| Formula | Space group | Case | Functional | Result |
|---|---|---|---|---|
| Cu2InO4 | I41/a | neutral He interstitial, 28-atom cell | PBEsol+DMFT | largest lasting moment of a d shell in the paramagnet 0.667 μB; largest instantaneous moment of a d shell 0.907 μB |
| Pt5Ni | P-62m | (10-10) surface, 4.1 Å film | PBEsol+DMFT | largest lasting moment of a d shell in the paramagnet 0.609 μB; largest instantaneous moment of a d shell 1.062 μB; mass enhancement of the quasiparticles 1.286 |
| (10-10)-oriented CrHfP surface | P-62m, #189 | 22.7 Å thin film | PBEsol+DMFT | largest lasting moment of a d shell in the paramagnet 2.358 μB; largest instantaneous moment of a d shell 2.935 μB |
| NbS2 | P63/mmc, #194 | - | PBEsol+DMFT | largest lasting moment of a d shell in the paramagnet 0.261 μB; largest instantaneous moment of a d shell 1.688 μB; mass enhancement of the quasiparticles 1.145 |
| Al2Co2Cu | Cm, #8 | - | PBEsol+DMFT | largest lasting moment of a d shell in the paramagnet 0.499 μB; largest instantaneous moment of a d shell 1.485 μB; mass enhancement of the quasiparticles 1.645 |
| Pt3PdCo4 | P4mm | - | PBEsol+DMFT | largest lasting moment of a d shell in the paramagnet 1.373 μB; largest instantaneous moment of a d shell 1.818 μB; mass enhancement of the quasiparticles 2.906 |
| AgFePt2 | P4/mmm, #123 | - | PBEsol+DMFT | largest lasting moment of a d shell in the paramagnet 2.669 μB; largest instantaneous moment of a d shell 2.877 μB |
| MoNb6Sn | Pm-3, #200 | - | PBEsol+DMFT | largest lasting moment of a d shell in the paramagnet 0.041 μB; largest instantaneous moment of a d shell 1.792 μB; mass enhancement of the quasiparticles 1.107 |
| Mn5Sn6 | Immm, #71 | lattice fixed to that of Mn5Ga6 | PBEsol+DMFT | largest lasting moment of a d shell in the paramagnet 1.376 μB; largest instantaneous moment of a d shell 2.216 μB; mass enhancement of the quasiparticles 2.425 |
| AlCr4W | F-43m, #216 | - | PBEsol+DMFT | largest lasting moment of a d shell in the paramagnet 0.147 μB; largest instantaneous moment of a d shell 1.923 μB; mass enhancement of the quasiparticles 1.208 |
| Nb4GaC2P | P-6m2 | - | PBEsol+DMFT | largest lasting moment of a d shell in the paramagnet 0.055 μB; largest instantaneous moment of a d shell 1.693 μB; mass enhancement of the quasiparticles 1.068 |
| Al3Fe2Ir | P4/mmm, #123 | - | PBEsol+DMFT | largest lasting moment of a d shell in the paramagnet 0.495 μB; largest instantaneous moment of a d shell 1.686 μB; mass enhancement of the quasiparticles 1.607 |
| InO4Pd2 | C2/c, #15 | - | PBEsol+DMFT | largest lasting moment of a d shell in the paramagnet 0.036 μB; largest instantaneous moment of a d shell 1.030 μB |
| CrMo2O6V | R3, #146 | - | PBEsol+DMFT | largest lasting moment of a d shell in the paramagnet 0.432 μB; largest instantaneous moment of a d shell 1.862 μB; mass enhancement of the quasiparticles 1.477 |
| RuSi | C2/m, #12 | - | PBEsol+DMFT | largest lasting moment of a d shell in the paramagnet 0.160 μB; largest instantaneous moment of a d shell 1.490 μB; mass enhancement of the quasiparticles 1.193 |
| (110)-oriented GeRu2Si surface | Fm-3m, #225 | 4.2 Å thin film | PBEsol+DMFT | largest lasting moment of a d shell in the paramagnet 0.178 μB; largest instantaneous moment of a d shell 1.483 μB; mass enhancement of the quasiparticles 1.206 |